First-principles data

Crystal, Symmetry, Method, Unit-cell volume [Å³], Number of formula units Z
Ba2Fe2O5 (dibarium ferrite), Imma, r²SCAN, 524.9, 4